| crystal | symmetry | case | functional | result |
|---|---|---|---|---|
| monoclinic Zr₃In₂S₈Br₂ | C2/m, monoclinic | - | r2SCAN+rVV10 | cell volume per atom 24.5 Å³/atom |
| PdPt2S6 | R-3m | temperature: 300 | r2SCAN+rVV10 | average lattice thermal conductivity κ_L at room temperature without isotope scattering (Boltzmann transport equation, r2SCAN) 87.84 W/(m·K); average frequency-normalised phonon broadening at room temperature from r2SCAN including dispersion interactions 0.3 %; off-diagonal fraction κ_OD/κ_L at room temperature (BTE, r2SCAN) 0.0 %; proportion of heat-carrying phonon scattering due to four-phonon interactions in an r2SCAN BTE calculation at room temperature 6 %; phonon mean free path at 50% cumulative lattice thermal conductivity at room temperature (BTE, r2SCAN) 203.9 nm |